| Crystal | Space group | Functional | Remark | Result |
|---|---|---|---|---|
| CaSb3S3Br5 | Pm | r²SCAN+rVV10 | - | unit-cell volume (Z = 1) 330.4 Å³ |
| Zr3TaN | Pm-3m, No. 221 | r²SCAN+SOC | - | unit-cell volume (5 atoms) 90.70 Å³; volume per atom 18.14 Å³ |
| Ca4Ni13 | R-3m, No. 166 | r2SCAN | - | unit-cell volume (hexagonal axes) 758.9 Å³; number of formula units Z 3; volume per atom 14.88 Å³ |
| BiAsSeTe2 | R3m | MACE-MPA-0+D3(BJ) (machine-learned potential) | - | unit-cell volume (hexagonal axes, 15 atoms) 432.5 Å³; volume per atom 28.84 Å³ |
| La3CoAl2O9 | P4/mmm, No. 123 | PBEsol | - | unit-cell volume 161.0 Å³; number of atoms in the cell 15 |
| AgZn2InS4 | I-42m, No. 121 | r²SCAN+rVV10 | - | unit-cell volume 346.1 Å³; number of formula units Z 2; volume per atom 21.63 Å³ |
| Cd2Mg2STe3 | Pmm2 | r2SCAN | - | unit-cell volume 252.2 Å³; number of formula units Z 1 |
| Cr8Tc | I4/mmm, No. 139 | r2SCAN | - | unit-cell volume 232.6 Å³; number of atoms in the cell 18 |
| KBiO2 | R-3m, No. 166 | MACE-MPA-0 (machine-learned potential) | - | unit-cell volume (hexagonal axes) 218.6 Å³; number of atoms in the cell 12; volume per atom 18.22 Å³ |
| K2LaBr5 | Pnma, No. 62 | r²SCAN+rVV10 | - | unit-cell volume 1020 Å³; number of formula units Z 4; volume per atom 31.86 Å³ |
| In4PAs3 | P-4m2 | PET-OMat-S (machine-learned potential) | - | unit-cell volume 230.6 Å³; number of atoms in the cell 8 |
| Rb2GaF5 | P4/mmm | HISS | - | unit-cell volume (Z = 1) 152.3 Å³; volume per atom 19.04 Å³ |
| Sr3PtAl2InSi2 | Amm2, No. 38 | r2SCAN | - | unit-cell volume (18 atoms) 418.3 Å³ |
| TiSn3S6Se2 | C2/m, No. 12 | PET-OMat-S (machine-learned potential) | - | unit-cell volume 581.8 Å³; number of formula units Z 2 |
| Mo4SeS7 | Cm, No. 8 | GFN1-xTB (tight binding) | doubtful: it relaxed to a cell whose proportions differ from the given one's by over 8% | unit-cell volume 436.8 Å³; number of formula units Z 2 |
| HfNb2 | Cmcm | HSE06 | - | unit-cell volume 232.7 Å³; number of formula units Z 4; volume per atom 19.39 Å³ |
| Mg2SnSiO6 | Cc | PBEsol | - | unit-cell volume 460.2 Å³; number of formula units Z 4 |
| Zr4TiV3As4 | C2/m, No. 12 | r2SCAN | - | unit-cell volume 404.9 Å³; number of formula units Z 2; volume per atom 16.87 Å³ |
| Mg5Ag4Al4 | I4/m, No. 87 | r2SCAN | - | unit-cell volume 488.8 Å³; number of formula units Z 2; volume per atom 18.80 Å³ |
| V4MoAl | P4/mmm | vdW-DF3-opt1 | - | unit-cell volume (6 atoms) 82.04 Å³ |
| SiZr2TiO8 | Cmm2, No. 35 | MACE-MPA-0 (machine-learned potential) | - | unit-cell volume (24 atoms) 268.2 Å³ |
| YAuPd4 | F-43m | PBEsol | - | unit-cell volume (Z = 4) 406.1 Å³ |
| cubic hafnium(IV) oxide | - | r2SCAN | - | unit-cell volume 129.5 Å³; number of formula units Z 4 |
| CrFe3Al8 | P42/mnm, No. 136 | r2SCAN | - | unit-cell volume 626.4 Å³; number of atoms in the cell 48 |
| CdMgSSe | P3m1, No. 156 | PBEsol | - | unit-cell volume 101.3 Å³; number of formula units Z 1 |
| Li3ScAs2 | P-3m1, No. 164 | PET-MAD-S 1.6 (machine-learned potential) | - | unit-cell volume (Z = 1) 95.55 Å³ |
| CdZnAs4 | P21/c, No. 14 | HSE06 | - | unit-cell volume 613.0 Å³; number of atoms in the cell 24 |
| MnV2S3 | R-3c | r2SCAN | - | unit-cell volume (hexagonal axes, Z = 6) 580.0 Å³; volume per atom 16.11 Å³ |
| K2BC3N3 | Fdd2 | r2SCAN | - | unit-cell volume 1278 Å³; number of formula units Z 8 |
| Pb3SiO8 | C2/m | PBEsol | - | unit-cell volume (Z = 2) 293.9 Å³ |
| C6H18F2N2Pd | C2/m, No. 12 | r²SCAN+rVV10+SOC | - | unit-cell volume 434.5 Å³; number of atoms in the cell 58; volume per atom 7.491 Å³ |
| chalcopyrite BeSnAs2 | - | r2SCAN | - | unit-cell volume (Z = 4) 356.0 Å³ |